At the r2SCAN meta-GGA level, tetragonal LaMnRuSi2 (I-4m2) shows a minimum Mn–Si interatomic distance of 2.43 Å, a minimum Ru–Si interatomic distance of 2.43 Å and a minimum La–Si interatomic distance of 3.19 Å.
According to r2SCAN meta-GGA, orthorhombic AlIrLaZn2 (Imm2) has a minimum Ir–Al interatomic distance of 2.49 Å, a minimum Ir–Zn interatomic distance of 2.54 Å, a nearest-neighbour spacing d(Zn–Zn) of 2.57 Å and a minimum La–Ir interatomic distance of 3.20 Å.
According to r2SCAN meta-GGA, La2Rh3PdP4 (P-4m2) has a minimum Rh–P interatomic distance of 2.36 Å, a minimum Pd–P interatomic distance of 2.50 Å and a minimum La–P interatomic distance of 3.14 Å.
At the r2SCAN meta-GGA level, tetragonal AlCu2Ni6 (P4_2/mnm) shows a nearest-neighbour spacing d(Ni–Ni) of 2.43 Å, a minimum Ni–Cu interatomic distance of 2.46 Å and a minimum Ni–Al interatomic distance of 2.48 Å.
According to r2SCAN meta-GGA, cubic Fe6Sc12Sn (Im-3) has a nearest-neighbour spacing d(Fe–Fe) of 2.13 Å, a minimum Sc–Fe interatomic distance of 2.54 Å and a minimum Sc–Sn interatomic distance of 3.21 Å.
At the r2SCAN meta-GGA level, hexagonal AlC2GaMo4 (P-6m2) shows a minimum Mo–C interatomic distance of 2.11 Å, a minimum Mo–Ga interatomic distance of 2.75 Å and a minimum Mo–Al interatomic distance of 2.78 Å.
At the r²SCAN+rVV10 level, C7H4Cl2N4 (P21/c) shows a minimum C–H interatomic distance of 1.08 Å, a nearest-neighbour spacing d(N–N) of 1.29 Å, a minimum C–N interatomic distance of 1.31 Å, a nearest-neighbour spacing d(C–C) of 1.39 Å and a minimum C–Cl interatomic distance of 1.72 Å.
According to r2SCAN meta-GGA, orthorhombic Ba4PtSi3 (Pmm2) has a minimum Pt–Si interatomic distance of 2.38 Å, a nearest-neighbour spacing d(Si–Si) of 2.53 Å, a minimum Ba–Si interatomic distance of 3.33 Å and a minimum Ba–Pt interatomic distance of 3.35 Å.
At the r²SCAN+rVV10 level, K3SiTe3 (C2/m) shows a nearest-neighbour spacing d(Si–Si) of 2.39 Å, a minimum Si–Te interatomic distance of 2.52 Å and a minimum K–Te interatomic distance of 3.44 Å.
At the r2SCAN meta-GGA level, orthorhombic Hf5MgRh6 (Immm) shows a minimum Hf–Rh interatomic distance of 2.77 Å and a minimum Mg–Rh interatomic distance of 2.82 Å.
According to r²SCAN+rVV10, hexagonal Br3Hf (P6_3/mcm) has a minimum Hf–Br interatomic distance of 2.67 Å.
According to r2SCAN meta-GGA, rhombohedral Al7Au2Zr3 (R-3m) has a nearest-neighbour spacing d(Al–Al) of 2.60 Å, a minimum Au–Al interatomic distance of 2.64 Å, a minimum Zr–Al interatomic distance of 3.05 Å and a minimum Zr–Au interatomic distance of 3.09 Å.
According to r²SCAN+rVV10, RbLiMgSe2 (C2/m) has a minimum Li–Se interatomic distance of 2.53 Å, a minimum Mg–Se interatomic distance of 2.56 Å and a minimum Rb–Se interatomic distance of 3.46 Å.
According to r²SCAN+rVV10, triclinic As11Ba20 (P-1) has a minimum Ba–As interatomic distance of 3.22 Å.
At the r2SCAN meta-GGA level, monoclinic Ga4La3Sc2 (C2/m) shows a nearest-neighbour spacing d(Ga–Ga) of 2.66 Å, a minimum Sc–Ga interatomic distance of 2.74 Å and a minimum La–Ga interatomic distance of 3.19 Å.
According to r²SCAN+rVV10, monoclinic CeCsS4V (P2_1/m) has a minimum V–S interatomic distance of 2.17 Å, a minimum Ce–S interatomic distance of 2.87 Å and a minimum Cs–S interatomic distance of 3.46 Å.
At the r²SCAN+U+rVV10 level, monoclinic Cl5KMnPb (C2/c) shows a minimum Mn–Cl interatomic distance of 2.36 Å, a minimum Pb–Cl interatomic distance of 2.79 Å and a minimum K–Cl interatomic distance of 3.04 Å.
At the r2SCAN meta-GGA level, Li2BaSrH6 (Fm-3m) shows a minimum Li–H interatomic distance of 1.95 Å, a minimum Ba–H interatomic distance of 2.76 Å and a minimum Sr–H interatomic distance of 2.76 Å.
According to r²SCAN+U, Ni2Fe3Cr(PO4)6 (R3) has a minimum P–O interatomic distance of 1.50 Å, a minimum Cr–O interatomic distance of 1.83 Å, a minimum Fe–O interatomic distance of 1.91 Å and a minimum Ni–O interatomic distance of 2.09 Å.
According to r2SCAN meta-GGA, cubic Co4ScZr (F-43m) has a nearest-neighbour spacing d(Co–Co) of 2.44 Å, a minimum Sc–Co interatomic distance of 2.86 Å and a minimum Zr–Co interatomic distance of 2.86 Å.
At the r2SCAN meta-GGA level, orthorhombic CdS5Sr2Zr (Cmc2_1) shows a minimum Cd–S interatomic distance of 2.43 Å, a minimum Zr–S interatomic distance of 2.50 Å and a minimum Sr–S interatomic distance of 2.94 Å.
According to r²SCAN+rVV10, BiIn2Se4I (Pnma) has a minimum In–Se interatomic distance of 2.61 Å, a minimum Bi–Se interatomic distance of 2.72 Å and a minimum In–I interatomic distance of 2.73 Å.
According to r²SCAN+U+rVV10, monoclinic Br8CeCo2 (C2/c) has a minimum Co–Br interatomic distance of 2.31 Å and a minimum Ce–Br interatomic distance of 2.80 Å.
At the r²SCAN+rVV10 level, triclinic C14H15NO (P-1) shows a minimum H–O interatomic distance of 1.01 Å, a minimum H–N interatomic distance of 1.02 Å, a minimum C–H interatomic distance of 1.08 Å, a minimum C–O interatomic distance of 1.36 Å and a nearest-neighbour spacing d(C–C) of 1.39 Å.
According to r²SCAN+U, monoclinic F6FeRb2Tl (P2_1/c) has a minimum Fe–F interatomic distance of 1.95 Å, a minimum Tl–F interatomic distance of 2.67 Å and a minimum Rb–F interatomic distance of 2.82 Å.
At the r2SCAN meta-GGA level, monoclinic CuLi2Pa2S6 (C2/m) shows a minimum Cu–S interatomic distance of 2.28 Å, a minimum Li–S interatomic distance of 2.62 Å and a minimum Pa–S interatomic distance of 2.63 Å.
At the r2SCAN meta-GGA level, rhombohedral NaO12P3Sn4 (R3c) shows a minimum P–O interatomic distance of 1.54 Å, a minimum Sn–O interatomic distance of 2.10 Å and a minimum Na–O interatomic distance of 2.59 Å.
At the r²SCAN+rVV10 level, orthorhombic Cu3PTe4 (Pmn2_1) shows a minimum Cu–Te interatomic distance of 2.51 Å and a minimum P–Te interatomic distance of 2.51 Å.
At the r²SCAN+rVV10 level, monoclinic CdMgTe2 (Cm) shows a minimum Mg–Te interatomic distance of 2.78 Å and a minimum Cd–Te interatomic distance of 2.82 Å.
At the r²SCAN+rVV10 level, Mg6IrBi2 (Immm) shows a minimum Mg–Ir interatomic distance of 2.59 Å and a minimum Mg–Bi interatomic distance of 2.99 Å.
At the r2SCAN meta-GGA level, ScHfS3 (P-6c2) shows a minimum Hf–S interatomic distance of 2.57 Å and a minimum Sc–S interatomic distance of 2.59 Å.
At the r²SCAN+U level, rhombohedral Ce6O12Ta (R-3) shows a minimum Ta–O interatomic distance of 2.02 Å and a minimum Ce–O interatomic distance of 2.28 Å.